First-principles data

When Na4Sc3US8 in R-3m is calculated with DFT (r2SCAN), the atomic volume is 21.0 A^3/atom.

When Mo5N6 in P6_3/mcm is calculated with DFT (r2SCAN), the principal EFG component Vzz at the N site is 1.13 ×10²¹ V/m², the EFG asymmetry parameter η at the N site is 0.38, the absolute value of eQV_zz/h at the nitrogen nucleus is 0.559 MHz and the highest pure quadrupole resonance frequency of nitrogen is 0.473 MHz.